r2SCAN+rVV10 run on InAlTe2 [#140] finished: formation energy relative to the convex hull = 0.0 meV/atom, cohesion energy = 3.30 eV per atom, density = 5.44 g/cc, formation enthalpy with spin-orbit coupling = -0.439 eV per atom
r2SCAN with spin–orbit coupling run on HfMnRh2 [P4/mmm] finished: magnetic anisotropy energy density = -0.86 MJ/m³, magnetic anisotropy energy (MAE) = -0.34 meV per magnetic atom
DFT-r2SCAN run on YCr2Al20 [#227] finished: Y magnetic moment = 0.04 μ_B, Cr magnetic moment = 1.74 μ_B
DFT-r2SCAN run on Hf2PtP2 [#194] finished: density of states at the Fermi energy including spin-orbit interaction = 0.20 per eV per atom, atomization energy per atom with SOC = 5.97 eV per atom